First-principles data

r²SCAN gives the lithium neodymium titanium oxide LiNdTi2O6 (Pmc21) a refractive index n_a (E ∥ a) of 2.285, a refractive index for light polarized along the b axis of 2.309 and a n (E ∥ c) of 2.216. r2SCAN with HSE06 band edges predicts that antisite tin on the indium sublattice in zinc indium tin phosphide ZnIn2SnP4 (I-42m) (at the chemical potential limit most favorable to the defect) has a defect formation energy of the +1 charge state for E_F at the valence band edge of -0.76 eV and a defect formation energy of the 0 charge state for E_F at the valence band edge of 0.69 eV. r²SCAN predicts that WCoNi2 intermetallic (Cmcm) has an average Bader charge of W of 0.80 e, an average Bader charge of Co of -0.20 e and an average Bader charge of Ni of -0.30 e. r²SCAN predicts that the magnesium cadmium lead antimonide MgCdPb2Sb4 (I-4) has a frequency of the lowest Γ-point optical mode (negative values denote imaginary frequencies) of 31.75 cm^-1. r²SCAN predicts that the (11-20) surface plane of YNi2Cu intermetallic (R-3m) (film thickness 6.1 Å) has a mean nearest-neighbour distance of 2.438 Å, a geometric slab thickness excluding atomic radii of 4.075 Å and a shortest nearest-neighbor distance of 2.334 Å. HSE06 predicts that the barium niobium oxide Ba2Nb2O7 (C2/m) has an electronic dielectric constant of 2.98, a refractive index (RI) of 1.73, a double refraction of 0.026, a sub-gap reflectivity R of 0.071 and an electronic polarizability volume of 21.3 Å³ per formula unit. r²SCAN predicts that the strontium zinc arsenide SrZn2As2 (P-3m1) has an electric field gradient V_zz at Sr of -1.10 ×10²¹ V/m², an electric field gradient asymmetry η at the strontium nucleus of 0.00, a Sr NQCC (absolute value) of 8.14 MHz, a highest Sr NQR frequency of 1.36 MHz, an electric field gradient V_zz at Zn of 0.85 ×10²¹ V/m² and an electric field gradient asymmetry η at the zinc nucleus of 0.00. r²SCAN gives the lithium chromium protactinium oxide LiCr2PaO8 (I-4m2) a 2p orbital population per O atom (occupied states) of 4.7 and a DOS-weighted average of E − E_VBM over occupied O 2p states of -4.09 eV. an optimally tuned hybrid predicts that 8H-silicon carbide (P63mc) has a calculated VBM–CBM gap of 2.99 eV. As measured, SiC (P63mc) has a band gap of 2.86 eV (8H, indirect, exciton gap). r2SCAN with HSE06 band edges gives Li on Ca's site in Ca3Cu2Zn2As4 (P-3m1) (site 2c at 0 0 0.27, in the growth that favours it most) a defect formation energy of the 0 charge state for E_F at the valence band edge of -0.03 eV and a defect formation energy of the -1 charge state for E_F at the valence band edge of -0.01 eV. HSE06 gives the (010) surface of Y2FeNiGe4 (Amm2) (4.1 Å film) a calculated VBM–CBM gap of 0.00 eV. HSE06 gives Rb2PdTe2 (Immm) an electronic dielectric constant of 6.42, a refractive index (RI) of 2.53, a double refraction of 1.214, a sub-gap reflectivity R of 0.188 and an electronic polarizability volume of 26.6 Å³ per formula unit. r²SCAN predicts that the strontium iridium niobium oxide Sr2IrNbO6 (C2/m) has a calculated minimum direct band gap with spin-orbit coupling of 1.50 eV. r²SCAN gives Zn7S5SeTe (R3m) an a-axis length of 3.911 Å, a c-axis lattice parameter of 67.31 Å, a volumetric mass density of 4.606 g/cm3 and a mean nearest-neighbour distance of 2.361 Å. r2SCAN+rVV10 gives the gallium phosphide Ga3P4 (P1) (nonmagnetic calculation) a formation enthalpy of -0.40 eV/atom. r²SCAN gives YZnPO (R-3m) (applied [1-100]–[11-20] shear of +4.5%) an elastic strain energy of 6.597 meV/atom and a tangential stress of 2.855 GPa. r2SCAN with HSE06 band edges predicts that VGe2 on 3C-SiC(001) (remark: this method failed its lab check) has a Schottky barrier Φ_n of 0.33 eV and a Schottky barrier Φ_p of 1.89 eV. r2SCAN with HSE06 band edges predicts that the LuMo/a-Al2O3 interface (remark: a learned potential made the glass; doubtful) has a Schottky barrier Φ_p of 4.92 eV. AM05 predicts that Ta2WCN2 (Pm) has a formation enthalpy of -0.69 eV/atom. r2SCAN+rVV10 predicts that amorphous 76.5ZrO2-9.9Al2O3-8.6Ta2O5-4.9Y2O3 (mol%) (remark: a learned potential made the glass) has a gravimetric density of 5.649 g/cm3, a Young modulus of 146.581 GPa, a mean coordination of the cations of 6.157, a mean nearest-neighbour bond distance of 2.088 Å and a formation energy per atom of -3.526 eV/atom. r2SCAN+rVV10 predicts that the lithium calcium arsenide LiCaAs (P4/nmm) has a volumetric mass density of 3.29 g/cm3, an E_hull (compound itself excluded from the hull) of 19 meV/atom and a cohesive energy E_c of 3.52 eV/atom. HSEsol predicts that SrSbO2Cl(010) (P21/m) (film thickness 4.2 Å) has a surface ionisation energy of 6.67 eV. PET-OMat-S (machine-learned potential) gives Cs4Cd4P2BiSb (P4mm) (m/n superlattice, m = 2, n = 2) an average volume per atom of 35.3 A^3/atom. HSE06 gives iridium monoboride (IrB) (Cmcm) a mean density of states in a window of roughly ±0.2 eV centred on E_F of 0.133 states/eV per atom.